Simulation summary

| Crystal | Symmetry | Theory | Result |
|---|---|---|---|
| Hf7RuO16 | No. 1 | r2SCAN | unit cell volume 267.4 Å³; number of atoms in the cell 24; volume per atom 11.14 Å³ |
| Fe5Mn3Pt2 | No. 166 | MACE-MPA-0 (machine-learned potential) | unit cell volume (hexagonal axes) 383.8 Å³; number of formula units Z 3 |
| K4AuCuAs2 | No. 12 | r2SCAN | unit cell volume (16 atoms) 454.5 Å³; volume per atom 28.41 Å³ |
| P4Se3S3 | Pmc21 | r2SCAN+rVV10 | unit cell volume 433.6 Å³; number of atoms in the cell 20 |
| ZrTi2CuN | No. 123 | r2SCAN+SOC | unit cell volume (5 atoms) 73.19 Å³; volume per atom 14.64 Å³ |
| Tl2AlCr2S6 | C2/m | r2SCAN | unit cell volume (22 atoms) 470.4 Å³; volume per atom 21.38 Å³ |
| SrNi4In2 | I4/mcm | PBEsol | unit cell volume 474.6 Å³; number of formula units Z 4; volume per atom 16.95 Å³ |
| SiSe3 | No. 14 | r2SCAN+rVV10 | unit cell volume 443.0 Å³; number of formula units Z 4 |